| Formula | Space group | Functional | Result |
|---|---|---|---|
| ErMg₂ Laves phase | - | r2SCAN | convex hull distance ΔE_hull 0.0 meV atom⁻¹; density of states at the Fermi level 0.84 per eV per atom; bare Sommerfeld coefficient 5.97 mJ/(mol K²); crystallographic density Dx 4.72 g/cm3 |
| Cr2ZrSbO8 | Cmmm | r2SCAN+U | convex hull distance ΔE_hull 90 meV atom⁻¹; density of states at the Fermi level 0.30 per eV per atom; bare Sommerfeld coefficient 8.4 mJ/(mol K²); crystallographic density Dx 5.60 g/cm3; formation energy E_f calculated with spin–orbit coupling (SOC) -2.384 eV per atom |
| orthorhombic Mo2 Si3 Ta2 W1 | Ibam | r2SCAN | convex hull distance ΔE_hull 25 meV atom⁻¹; cohesive energy of the solid 6.61 eV per atom; density of states at the Fermi level 0.43 per eV per atom; bare Sommerfeld coefficient 8.00 mJ/(mol K²); crystallographic density Dx 11.48 g/cm3; formation energy E_f calculated with spin–orbit coupling (SOC) -0.466 eV per atom |
| CaPt2In7 | I4/mmm | r2SCAN | convex hull distance ΔE_hull 5 meV atom⁻¹; cohesive energy of the solid 3.56 eV per atom; density of states at the Fermi level 0.30 per eV per atom; bare Sommerfeld coefficient 7.1 mJ/(mol K²); crystallographic density Dx 8.85 g/cm3; formation energy E_f calculated with spin–orbit coupling (SOC) -0.531 eV per atom |
| rhombohedral Ca4 Sn1 Zn3 | R-3m | r2SCAN | convex hull distance ΔE_hull 97 meV atom⁻¹; cohesive energy of the solid 2.37 eV per atom; density of states at the Fermi level 0.61 per eV per atom; bare Sommerfeld coefficient 11.60 mJ/(mol K²); crystallographic density Dx 3.88 g/cm3; formation energy E_f calculated with spin–orbit coupling (SOC) -0.373 eV per atom |
| hexagonal Ga3 Ge2 Ir1 La3 | P-62m | r2SCAN | convex hull distance ΔE_hull 43 meV atom⁻¹; cohesive energy of the solid 4.75 eV per atom; density of states at the Fermi level 0.30 per eV per atom; bare Sommerfeld coefficient 6.39 mJ/(mol K²); crystallographic density Dx 7.92 g/cm3; formation energy E_f calculated with spin–orbit coupling (SOC) -0.838 eV per atom |
| cubic Al1 Hf1 Ni1 Pt1 | F-43m | r2SCAN | convex hull distance ΔE_hull 85 meV atom⁻¹; cohesive energy of the solid 5.94 eV per atom; density of states at the Fermi level 0.58 per eV per atom; bare Sommerfeld coefficient 5.44 mJ/(mol K²); crystallographic density Dx 12.5 g/cm3; formation energy E_f calculated with spin–orbit coupling (SOC) -0.862 eV per atom |
| rhombohedral P5 Zn6 | R-3c | r2SCAN | convex hull distance ΔE_hull 98 meV atom⁻¹; cohesive energy of the solid 2.53 eV per atom; density of states at the Fermi level 0.40 per eV per atom; bare Sommerfeld coefficient 10.4 mJ/(mol K²); crystallographic density Dx 4.82 g/cm3 |
| tetragonal Ir1 Rh3 Sc4 | I4/mmm | r2SCAN | convex hull distance ΔE_hull 1 meV atom⁻¹; cohesive energy of the solid 6.04 eV per atom; density of states at the Fermi level 0.27 per eV per atom; bare Sommerfeld coefficient 5.12 mJ/(mol K²); crystallographic density Dx 8.54 g/cm3; formation energy E_f calculated with spin–orbit coupling (SOC) -1.085 eV per atom |
| RhAg2Ga8 | C2/m | r2SCAN | convex hull distance ΔE_hull 67 meV atom⁻¹; cohesive energy of the solid 3.19 eV per atom; density of states at the Fermi level 0.27 per eV per atom; bare Sommerfeld coefficient 6.9 mJ/(mol K²); crystallographic density Dx 7.54 g/cm3 |
| MgZnGa4 | P-1 | r2SCAN | convex hull distance ΔE_hull 80 meV atom⁻¹; cohesive energy of the solid 2.42 eV per atom; density of states at the Fermi level 0.25 per eV per atom; bare Sommerfeld coefficient 3.54 mJ/(mol K²); crystallographic density Dx 5.59 g/cm3 |
| tetragonal Ca1 La3 Mg2 | P4/mmm | r2SCAN | convex hull distance ΔE_hull 26 meV atom⁻¹; cohesive energy of the solid 2.94 eV per atom; density of states at the Fermi level 0.65 per eV per atom; bare Sommerfeld coefficient 9.24 mJ/(mol K²); crystallographic density Dx 4.05 g/cm3 |